When Ti<sub>5</sub>Co<sub>4</sub>Al in P4/mmm is calculated with PBEsol+DMFT, the largest local d moment surviving at long times in the paramagnet is 0.395 μ_B, the largest instantaneous d-electron local moment is 1.658 μ_B and the quasiparticle mass renormalisation is 1.504.

When a (1 0 0) slab of CrPd<sub>4</sub>Au<sub>4</sub> in I4/mmm (8.4 Å thick film) is calculated with PBEsol+DMFT (remark: not the ground state), the largest local d moment surviving at long times in the paramagnet is 4.455 μ_B and the largest instantaneous d-electron local moment is 4.523 μ_B.

We ran PBEsol+DMFT on a slab model of the (10-10) surface of triiron aluminide (~9 Å slab cut parallel to {10-10} of the hexagonal parent structure, with Ru occupying the outermost Fe sites) and found that its largest local d moment surviving at long times in the paramagnet is 1.721 μ_B and its largest instantaneous d-electron local moment is 2.313 μ_B.

We ran PBEsol+DMFT on PdGaO<sub>2</sub> in P6<sub>3</sub>/mmc and found that its largest local d moment surviving at long times in the paramagnet is 0.064 μ_B, its largest instantaneous d-electron local moment is 0.883 μ_B and its quasiparticle mass renormalisation is 1.280.

We ran PBEsol+DMFT on VNbO4 in P-4m2 and found that its largest local d moment surviving at long times in the paramagnet is 1.962 μ_B and its largest instantaneous d-electron local moment is 2.166 μ_B.

We ran PBEsol+DMFT on TiVGe in I4/mmm and found that its largest local d moment surviving at long times in the paramagnet is 0.163 μ_B, its largest instantaneous d-electron local moment is 1.851 μ_B and its quasiparticle mass renormalisation is 1.242.

We ran PBEsol+DMFT on Fe3B in Pnma (+1% biaxial strain in the (010) plane) and found that its largest local d moment surviving at long times in the paramagnet is 1.333 μ_B, its largest instantaneous d-electron local moment is 2.139 μ_B and its quasiparticle mass renormalisation is 2.441.

We ran PBEsol+DMFT on MoRu4Al3 in P4/mmm and found that its largest local d moment surviving at long times in the paramagnet is 0.093 μ_B, its largest instantaneous d-electron local moment is 1.699 μ_B and its quasiparticle mass renormalisation is 1.124.